First-principles data

* W3Mn (R-3m): MACE-MPA-0 (machine-learned potential) volume of the unit cell (hexagonal axes) 182.6 Å³, number of atoms in the cell 12, volume per atom 15.22 Å³